## TiGeO4 in C2/m
DFT-r2SCAN results
cell volume (24 atoms): 262.6 Å³

## WScP2 in P3
r2SCAN+rVV10 results
volume of the unit cell (36 atoms): 612.7 Å³
volume per atom: 17.02 Å³

## SrGa2SiS6 in P1
r2SCAN+rVV10 results
unit cell volume (Z = 1): 221.1 Å³

## GaAuMg2 in Fm-3m
DFT-r2SCAN results
unit-cell volume: 286.2 Å³
number of formula units Z: 4

## AgSr3Si2 in Pnma
DFT-r2SCAN results
unit cell volume (24 atoms): 721.0 Å³
volume per atom: 30.04 Å³

## Bi2S3 in R-3
DFT (LDA) results
unit cell volume (hexagonal axes): 832.7 Å³
number of formula units Z: 6

## AlGa2InAs4 in I-4
DFT-HSE06 results
volume of the conventional unit cell: 387.3 Å³
number of formula units Z: 2

## Ti2Zr3Mg in P4/mmm
DFT-r2SCAN results
cell volume: 127.6 Å³
number of formula units Z: 1

## Ag5Te4 in Pmm2
DFT-r2SCAN results
unit cell volume (9 atoms): 238.0 Å³
volume per atom: 26.44 Å³

## NbC in P-6m2
DFT-r2SCAN results
cell volume (Z = 1): 23.30 Å³

## α-CsSb in P212121
DFT-HSE06 results
unit cell volume: 779.4 Å³
number of formula units Z: 8

## AlInTe3 in Cc
r2SCAN+rVV10 results
unit cell volume: 677.4 Å³
number of formula units Z: 4

## GaIn3P2Sb2 in Pmm2
HISS+SOC results
cell volume: 224.3 Å³
number of formula units Z: 1

## La2Li2O2TeSe in P4mm
DFT-r2SCAN results
unit-cell volume (8 atoms): 162.9 Å³

## ordered Co4Si0.5Ge0.5 in P4/m
DFT-HSE06 results
volume of the unit cell: 117.2 Å³
number of atoms in the cell: 10

## A15 GaNb3
r2SCAN+SOC results
conventional cell volume: 137.7 Å³
number of formula units Z: 2

## CdS in R3m
SevenNet-0 (machine-learned potential) results
volume of the conventional unit cell (hexagonal axes, 24 atoms): 629.9 Å³

## TaMo3C4 in Pm-3m
DFT-r2SCAN results
unit cell volume (8 atoms): 84.45 Å³

## Bi3AuGd4 in Pm-3m
DFT-r2SCAN results
conventional cell volume (8 atoms): 250.6 Å³

## MnP-type MoAs in Pnma
r2SCAN+rVV10 results
unit-cell volume: 129.0 Å³
number of atoms in the cell: 8

## rhombohedral Sb
DFT-PBEsol results
unit cell volume (hexagonal axes): 179.2 Å³
number of atoms in the cell: 6
volume per atom: 29.87 Å³

## Ba2As in I4/mmm
r2SCAN+rVV10 results
conventional cell volume: 444.7 Å³
number of atoms in the cell: 12
volume per atom: 37.06 Å³

## Ti2SiAsTe2 in P-4m2
r2SCAN+D3(BJ) results
conventional cell volume: 124.1 Å³
number of atoms in the cell: 6

## Sn2In4Ag2AuCu3 in Fmm2
PET-OMAD-S (machine-learned potential) results
unit cell volume (48 atoms): 976.1 Å³

## SrAsS3 in P21/c
r2SCAN+rVV10 results
unit cell volume: 498.2 Å³
number of formula units Z: 4

## CaB3C in P4/mbm
DFT-r2SCAN results
volume of the unit cell: 188.8 Å³
number of formula units Z: 4

## SnAg3 in R-3m
DFT-PBEsol results
conventional cell volume (hexagonal axes): 217.9 Å³
number of formula units Z: 3
volume per atom: 18.16 Å³

## NiRb2F5 in P4/mmm
r2SCAN+U results
unit cell volume (8 atoms): 143.8 Å³

## Hf3WS4Se4 in R3m
DFT-r2SCAN results
unit cell volume (hexagonal axes): 830.3 Å³
number of atoms in the cell: 36

## Cs4SnO4 in P21/c
r2SCAN+rVV10 results
unit cell volume: 907.2 Å³
number of formula units Z: 4

## InHg2AgSe3S in Cm
PET-MAD-S 1.6 (machine-learned potential) results
cell volume: 445.6 Å³
number of formula units Z: 2

## Ga4AlNSb4 in R3m
DFT-PBEsol results
unit cell volume (hexagonal axes, 30 atoms): 742.9 Å³